DFT (r2SCAN) run on tetragonal AlZn₂Ti (space group P4/mmm, no. 123) finished: cell volume = 58.99 Å³, number of atoms in the cell = 4